Simulation summary

LaMn7O12 (space group Im-3), Sn(Mn) (4-fold site), 1-in-14 replacement
functional: PBEsol+U
density of states within about 0.4 eV of the Fermi level: 0.151 states/eV per atom
spin polarisation near the Fermi level: 100 %
net spin moment of the cell: 53 μB
largest spin moment on one atom: 4.133 μB

Si5C (space group P-4m2), neutral V(Si) (site 2 of 6), 48 atoms per supercell
functional: HSEsol
remark: doubtful
density of states within about 0.4 eV of the Fermi level: 0.093 states/eV per atom

Cr3MnGa2 (space group P4mm)
functional: DFT-PBEsol
density of states within about 0.4 eV of the Fermi level: 0.793 states/eV per atom

C18H8N4Te2 (space group C2/m), +1% equibiaxial strain in (001)
functional: HSE06+D3(BJ)
density of states within about 0.4 eV of the Fermi level: 0.067 states/eV per atom